DFT results

Bi₅SnLa₂ [Cmmm] by r²SCAN+rVV10 => elastic stiffness C44 21.0 GPa, elastic stiffness C55 22.9 GPa, elastic stiffness C66 27.9 GPa
SrCrO3 [P21/m] by r²SCAN+U => elastic stiffness C46 -4.5 GPa
Nd₂SiO₅ [P2₁/c] by r²SCAN => elastic stiffness C11 197 GPa, elastic stiffness C12 89.6 GPa, elastic stiffness C13 107 GPa, elastic stiffness C22 103 GPa, elastic stiffness C23 110 GPa, elastic stiffness C33 262 GPa
MnCa₂SbO₆ [P2₁/m] by r²SCAN+U => elastic stiffness C46 4.0 GPa